DFT results

## AsBrF6Hg in P1
r2SCAN+rVV10 shifted to the HSE06 gap results
refractive index in the long-wavelength limit: 1.76
ε∞: 3.10
refractive index at a wavelength of 589 nm: 1.83
static electronic birefringence: 0.442
birefringence (λ = 589 nm): 0.555
Abbe number (νd): 14

## Ag3At2Cl in Imm2
r2SCAN+rVV10 shifted to the HSE06 gap results
refractive index in the long-wavelength limit: 2.48
ε∞: 6.15
refractive index at a wavelength of 589 nm: 2.76
static electronic birefringence: 0.125
birefringence (λ = 589 nm): 0.167
direct absorption onset at α = 1 μm⁻¹: 1.89 eV

## Cs2EuH4 in I4/mmm
r2SCAN+rVV10 shifted to the HSE06 gap results
refractive index in the long-wavelength limit: 1.81
ε∞: 3.28
refractive index at a wavelength of 589 nm: 2.20
static electronic birefringence: 0.041
birefringence (λ = 589 nm): 0.255
direct absorption onset at α = 1 μm⁻¹: 2.06 eV

## Ba5OP2S in Cmc21
r2SCAN+rVV10 shifted to the HSE06 gap results
refractive index in the long-wavelength limit: 2.57
ε∞: 6.61
refractive index at a wavelength of 589 nm: 2.91
static electronic birefringence: 0.030
birefringence (λ = 589 nm): 0.248
direct absorption onset at α = 1 μm⁻¹: 1.30 eV